Simulation summary

Task: estimate the AMSET without the carriers' screening of phonons (r2SCAN's bands fitted to HSE06's, with spin-orbit coupling) result for SnSi2Te6 (space group #15) (temperature: 300, bands: hse06, carriers: holes, doping: 19).
Answer: S (AMSET, p = 10¹⁹ cm⁻³, T = 300 K) 192 μV/K, p-type PF_max (AMSET, 300 K) 4.0 μW/(cm K²), peak thermoelectric power factor (PF) for holes along the most favorable axis calculated with AMSET at 300 K 5.8 μW/(cm K²), AMSET p-type PF_best/PF_worst at 300 K and the optimal doping for the best axis 2.0 and dimensionless figure of merit at 300 K, optimized over hole concentration, for an assumed phonon thermal conductivity 0.11

Task: estimate the AMSET (r2SCAN's bands fitted to HSE06's, with spin-orbit coupling) result for Li2BaSiSe4 (space group #121) (temperature: 300, bands: hse06, carriers: holes, doping: 19).
Answer: S (AMSET, p = 10¹⁹ cm⁻³, T = 300 K) 251 μV/K, p-type PF_max (AMSET, 300 K) 5.0 μW/(cm K²), peak thermoelectric power factor (PF) for holes along the most favorable axis calculated with AMSET at 300 K 5.6 μW/(cm K²), AMSET p-type PF_best/PF_worst at 300 K and the optimal doping for the best axis 1.5 and dimensionless figure of merit at 300 K, optimized over hole concentration, for an assumed phonon thermal conductivity 0.13